DFT results

Ba₃Sr₃Ge₂O₂ (space group R3̄m)
functional: MACE-MPA-0 (machine-learned potential)
unit-cell volume (hexagonal axes, 30 atoms): 857.6 Å³
volume per atom: 28.59 Å³

periclase (MgO)
functional: rev-vdW-DF2
unit cell volume (8 atoms): 77.94 Å³

ordered Sn₀.₂₅Si₀.₁₂₅Ge₀.₆₂₅ (space group Cm)
functional: DFT-PBEsol
unit cell volume: 401.9 Å³
number of atoms in the cell: 16

YMg₂CuAu₄ (space group R3̄m)
functional: DFT-r2SCAN
conventional cell volume (hexagonal axes, 24 atoms): 445.4 Å³

KGaGe (space group P6₃/mmc)
functional: DFT-PBE
unit-cell volume: 175.3 Å³
number of formula units Z: 2

Ca₃LaCu (space group R3̄m)
functional: DFT-r2SCAN
cell volume V (hexagonal axes): 1146 Å³
number of formula units Z: 6
volume per atom: 38.20 Å³

Ca₄SeS₃O₁₂ (space group Pm)
functional: MACE-MPA-0 (machine-learned potential)
volume of the conventional unit cell (20 atoms): 289.2 Å³
volume per atom: 14.46 Å³

HfGeN₂ (space group P6̄m2)
functional: PET-OMAD-S (machine-learned potential)
volume of the unit cell (4 atoms): 48.51 Å³